DFT results

Task: estimate the PET-OMat-S (machine-learned potential) result for Ni5Pd [P-6m2].
Answer: cell volume per atom 11.7 Å³/atom